DFT (r2SCAN) gives LaFeIn (C2/m) a max. atomic-sphere spin moment ms of 2.50 μ_B.
DFT (r2SCAN) predicts that BaAl2Sn2 (P4/nmm) has an electric field gradient Vzz at Ba of -1.02 ×10²¹ V/m², a ηQ(Ba) of 0.00, an absolute value of the nuclear quadrupole coupling constant of barium of 5.83 MHz and a highest Ba NQR frequency of 2.92 MHz.
r2SCAN with HSE06 band edges predicts that Ho_Sr in SrMg3TiN4 (I41/a) (at the allowed chemical potentials that minimize its formation energy) (remark: further charges may be stable) has a ΔHf (EF = E_VBM + Eg/2) of 0.90 eV.
DFT (r2SCAN) gives CsTlCu2I4 (I222) a me* of 1.60 m_e.
r2SCAN+rVV10 shifted to the HSE06 gap gives CaAcBiTe (R3m) a calculated energy difference ΔE (absorption onset minus band gap) of 0.65 eV, an energy at which direct absorption first reaches 10 per micrometre of 1.70 eV, a direct absorption coefficient at 589 nm of 18 per μm and a maximum theoretical PV efficiency for a 0.5-micrometer-thick absorber (direct absorption only) of 14.0 %.
DFT (r2SCAN) gives PdPtCuAl (Pmmm) a bandwidth of hyperbolic dispersion of 0.00 eV and a mean imaginary dielectric constant ε₂ due to interband transitions at wavelengths of 800 to 2500 nm of 40.
hybrid DFT (HSE06) predicts that MgZrSb2 (P-3m1) has a density of states N(E) averaged over approximately EF ± 0.4 eV of 0.254 states/eV per atom.
r2SCAN+rVV10 gives Ni2Cu3Bi3 (P4/mmm) a volume of 18.9 Å^3/atom.
DFT (r2SCAN) predicts that a K2(OH)Br(012) slab (P21/m) (outermost layer KHBr, subsurface O) has a γ_surf of 0.19 J/m².
r2SCAN+rVV10 with HSE06 band edges gives P6/mmm AlB2(10-11) on F-43m InP(111)A, fit 4 (remark: this method failed a lab check: a barrier's change between two metals on one substrate) a Schottky barrier height for electrons of 0.536 eV and a Schottky barrier height for holes of 0.846 eV.
hybrid DFT (HSE06) predicts that a chalcopyrite ZnGeAs2(101) slab (I-42d) (outermost layer a half layer of As, subsurface Zn, As and Ge, from the bulk band edges) has a surface ionization potential of 4.84 eV.
r2SCAN + spin-orbit coupling predicts that CsS3 (P-1) has a Seebeck coefficient α at 900 K without doping of -208 μV K⁻¹.